| Compound | Symmetry | Case | Method | Surface energy γ [J/m²] |
|---|---|---|---|---|
| wurtzite-derived MgGeN2 (100) surface | - | top layer N, then MgGeN | r²SCAN | 1.85 |
| Rb3PO4 | Pnma | (100) surface, ending in O over 2 Rb | r²SCAN | 0.45 |